Q: What does r2SCAN+rVV10 give for triclinic C13H10BrNO [P-1, No. 2]?
A: The volume of the unit cell is 519.0 Å³, the number of atoms in the cell is 52 and the volume per atom is 9.980 Å³.

Q: What does LDA give for tetragonal ZnHgTe2 [P-4m2, No. 115]?
A: The volume of the unit cell is 124.3 Å³ and the number of formula units Z is 1.

Task: estimate the PET-OMAD-S (machine-learned potential) result for rhombohedral NbVLi2O6 [R-3, No. 148].
Answer: volume of the unit cell (hexagonal axes) 294.2 Å³ and number of formula units Z 3

Task: estimate the PBEsol+U result for orthorhombic Ga2ZnLu9 [Cmmm, No. 65].
Answer: volume of the unit cell (Z = 2) 578.7 Å³

Q: What does vdW-DF give for monoclinic AgYCa2Se4 [P2/m, No. 10]?
A: The volume of the unit cell (Z = 1) is 213.8 Å³.

Task: estimate the GGA-PBEsol result for rhombohedral Y2TeO6 [R-3, No. 148].
Answer: volume of the unit cell (hexagonal axes, 27 atoms) 463.1 Å³

Task: estimate the MACE-MPA-0 (machine-learned potential) result for tetragonal NiIrMn6 [P4/mmm, No. 123].
Answer: volume of the unit cell (8 atoms) 95.20 Å³ and volume per atom 11.90 Å³

Q: What does GGA-PBEsol give for NiAs-type CrSb [P63/mmc]?
A: The volume of the unit cell (Z = 2) is 77.26 Å³.

Q: What does HSE06+D3 give for AgAuS [C2/c]?
A: The volume of the unit cell (Z = 8) is 549.4 Å³.

Q: What does r²SCAN give for Mg5Rh4Hg2 [P4/mmm]?
A: The volume of the unit cell is 363.4 Å³, the number of atoms in the cell is 22 and the volume per atom is 16.52 Å³.

Q: What does PBE+D3(BJ) give for Zr5S9Se [P3m1]?
A: The volume of the unit cell is 330.7 Å³ and the number of formula units Z is 1.

Q: What does EAM (force field) give for tetragonal NiAg8 [I4/mmm, No. 139]?
A: The volume of the unit cell (Z = 2) is 297.9 Å³ and the volume per atom is 16.55 Å³.

Q: What does GGA-PBEsol give for cubic InPdNiSc [F-43m, No. 216]?
A: The volume of the unit cell is 256.0 Å³ and the number of formula units Z is 4.

Q: What does r2SCAN+rVV10 give for Ga4B9N9S4 [R-3m]?
A: The volume of the unit cell (hexagonal axes) is 2090 Å³ and the number of formula units Z is 6.

Q: What does r²SCAN give for monoclinic Rh2Ni5Cr5 [C2/m, No. 12]?
A: The volume of the unit cell (24 atoms) is 290.9 Å³.

Task: estimate the r²SCAN result for orthorhombic AlZn2Cu [Pmmn, No. 59].
Answer: volume of the unit cell (8 atoms) 109.8 Å³

Task: estimate the GGA-PBE result for monoclinic Au4N3F3 [C2, No. 5].
Answer: volume of the unit cell 309.6 Å³ and number of formula units Z 2

Q: What does r²SCAN give for orthorhombic ordered NaAlTe1.5S0.5 [Cmcm, No. 63]?
A: The volume of the unit cell is 875.8 Å³, the number of atoms in the cell is 32 and the volume per atom is 27.37 Å³.

Q: What does r²SCAN give for tetragonal Sn2GaGd [P4/mmm, No. 123]?
A: The volume of the unit cell (4 atoms) is 95.68 Å³.

Q: What does optB88-vdW give for orthorhombic Ga5PAs4 [Imm2, No. 44]?
A: The volume of the unit cell is 469.0 Å³ and the number of formula units Z is 2.

Task: estimate the LDA result for rhombohedral Si3Ge3N8 [R-3m, No. 166].
Answer: volume of the unit cell (hexagonal axes) 372.8 Å³ and number of formula units Z 3

Q: What does r²SCAN give for tetragonal ordered SrZn1.5Cd2.5 [P-4m2, No. 115]?
A: The volume of the unit cell (10 atoms) is 242.0 Å³.

Q: What does r²SCAN give for orthorhombic Zn5Y4Si6 [Cmc21, No. 36]?
A: The volume of the unit cell is 1148 Å³ and the number of formula units Z is 4.

Task: estimate the HSE result for tetragonal ZnRb2O2 [I4/mmm, No. 139].
Answer: volume of the unit cell (10 atoms) 236.8 Å³ and volume per atom 23.68 Å³

Task: estimate the GGA-PBEsol result for NaH2PO4 [Fdd2].
Answer: volume of the unit cell (Z = 8) 634.9 Å³ and volume per atom 9.920 Å³

Q: What does r²SCAN give for cubic AuMgAs [F-43m, No. 216]?
A: The volume of the unit cell (12 atoms) is 240.8 Å³.

Q: What does PET-OMAD-S (machine-learned potential) give for GaSb [Fm-3m]?
A: The volume of the unit cell (Z = 4) is 185.0 Å³ and the volume per atom is 23.13 Å³.

Q: What does GGA-PBE give for LaTaO4 [P-4m2]?
A: The volume of the unit cell (Z = 1) is 76.69 Å³.

Q: What does GGA-PBEsol give for cubic SrBa2SO6 [Fm-3m, No. 225]?
A: The volume of the unit cell (40 atoms) is 538.5 Å³ and the volume per atom is 13.46 Å³.

Q: What does r2SCAN+U give for hexagonal GaIn7Fe6O21 [P63/m, No. 176]?
A: The volume of the unit cell is 824.6 Å³ and the number of atoms in the cell is 70.

Task: estimate the SCAN result for cubic ZnPtIrMg [F-43m, No. 216].
Answer: volume of the unit cell 221.1 Å³ and number of formula units Z 4

Task: estimate the GGA-PBEsol result for tetragonal Au8Zr [I4/mmm, No. 139].
Answer: volume of the unit cell 313.5 Å³, number of formula units Z 2 and volume per atom 17.42 Å³